Computed values

LiYPdSn (F-43m)
functional: HSE
total spin moment: 0.00 μB/formula unit

Sc2Mn3RhSi4 (P-4m2)
functional: r²SCAN
net magnetic moment: 1.40 μB/formula unit

Bi12HfO20 (I23)
functional: r²SCAN
total magnetic moment: 0.00 μB/formula unit

Ta4C3 (P4_122)
functional: r²SCAN
total magnetic moment per formula unit: 0.00 μB

V3GeS8 (Immm)
functional: r²SCAN
remark: another spin order may be lower
magnetic moment: 3.05 μB/formula unit

GdAuSn (P63mc)
functional: HISS
remark: other calculations of this phase find no net moment
magnetic moment per formula unit: 7.02 μB

iron(III) oxychloride (FeOCl) (Imma)
functional: r2SCAN+rVV10
total magnetic moment per formula unit: 0.00 μB

La2FeCoO6 (R-3)
functional: HSEsol
M_tot: 5.0 μB per formula unit

CrCu3As2 (P-4m2)
functional: r²SCAN
remark: another spin order may be lower
total spin moment per formula unit: 2.49 μB

Ba2SrCr3O9 (P1)
functional: PBE+U
remark: another spin order may be lower
magnetic moment: 6.0 μB per formula unit

AcFePdH6 (P-6m2)
functional: r²SCAN
M_tot: 0.00 μB per formula unit

RaCa2Sn3Te3O18 (P312)
functional: r²SCAN
M_tot: 0.00 μB per formula unit

MnGaP2O8 (C2)
functional: r²SCAN
remark: another spin order may be lower
net moment per formula unit: 4.00 μB

KBaPtInTe4 (I4/mcm)
functional: r2SCANh
total magnetic moment per formula unit: 0.00 μ_B

Nb3Al2C (P4_132)
functional: r²SCAN
net magnetic moment: 0.00 μB per formula unit

orthorhombic gadolinium manganite
functional: r2SCAN+U
magnetic moment: 3.0 μB per formula unit